Computed values

* Ti4CO (P2/m, #10): LDA average DOS within approximately ±0.2 eV of the Fermi level 0.932 states/eV per atom